{"formula": "Y3Pd2Ga", "sg": "P4/mmm", "xc": "HSE", "volume of the conventional unit cell [Å³]": 132.6, "number of formula units Z": 1}
{"formula": "Pd4AuSn", "sg": "C2/m", "xc": "SOGGA", "volume of the conventional unit cell (Z = 2) [Å³]": 186.1, "volume per atom [Å³]": 15.51}
{"formula": "Y2Cr2O7 pyrochlore", "xc": "r²SCAN", "volume of the conventional unit cell (88 atoms) [Å³]": 978.6, "volume per atom [Å³]": 11.12}
{"formula": "ZrRuFeSn", "sg": "F-43m", "xc": "rMS-RPBEl", "volume of the conventional unit cell [Å³]": 254.5, "number of atoms in the cell": 16}
{"formula": "ε-HfH2", "sg": "I4/mmm", "xc": "PET-OMAD-S (machine-learned potential)", "volume of the conventional unit cell (6 atoms) [Å³]": 50.90, "volume per atom [Å³]": 8.483}
{"formula": "sodium hydroxide", "sg": "R3m, rhombohedral", "xc": "r²SCAN+rVV10", "volume of the conventional unit cell (hexagonal axes) [Å³]": 86.85, "number of atoms in the cell": 9, "volume per atom [Å³]": 9.650}
{"formula": "Sr3In3Al", "sg": "Imm2", "xc": "r²SCAN+rVV10", "volume of the conventional unit cell [Å³]": 450.2, "number of formula units Z": 2}
{"formula": "RuRh3 intermetallic", "sg": "I4/mmm, tetragonal", "xc": "optPBE-vdW", "volume of the conventional unit cell [Å³]": 112.8, "number of atoms in the cell": 8, "volume per atom [Å³]": 14.10}
{"formula": "RbPd2As2", "sg": "I4/mmm", "xc": "r²SCAN", "volume of the conventional unit cell (Z = 2) [Å³]": 242.1}
{"formula": "Fe3Pt2 intermetallic", "sg": "P63/mmc, hexagonal", "xc": "GGA-PBEsol", "volume of the conventional unit cell (10 atoms) [Å³]": 158.5}
{"formula": "In5P3Bi2", "sg": "I-4m2", "xc": "SevenNet-0 (machine-learned potential)", "remark": "doubtful: it relaxed to a cell whose proportions differ from the given one's by over 8%", "volume of the conventional unit cell (20 atoms) [Å³]": 631.1}
{"formula": "LaZrN2", "sg": "P4/nmm", "xc": "r²SCAN", "volume of the conventional unit cell (Z = 2) [Å³]": 133.0}
{"formula": "ordered PbGeS0.5Te1.5", "sg": "R3m, rhombohedral", "xc": "SevenNet-0 (machine-learned potential)", "volume of the conventional unit cell (hexagonal axes, 24 atoms) [Å³]": 719.4, "volume per atom [Å³]": 29.97}
{"formula": "PdLi3", "sg": "Pm-3m", "xc": "r²SCAN+rVV10", "volume of the conventional unit cell (Z = 1) [Å³]": 57.48}
{"formula": "GeV2O6", "sg": "P-1, triclinic", "xc": "r²SCAN+U", "volume of the conventional unit cell [Å³]": 93.06, "number of atoms in the cell": 9}
{"formula": "HgMg5Se2Te4", "sg": "P3m1, trigonal", "xc": "GGA-PBEsol", "volume of the conventional unit cell [Å³]": 375.3, "number of atoms in the cell": 12}